{"formula": "InZrNCl", "sg": "P3̄m1", "xc": "r²SCAN", "total spin moment per formula unit [μB]": 0.00}
{"formula": "manganese disilicide", "sg": "P6₂22", "xc": "r²SCAN", "remark": "the magnetic order is undecided", "magnetic moment [μB per formula unit]": 1.00}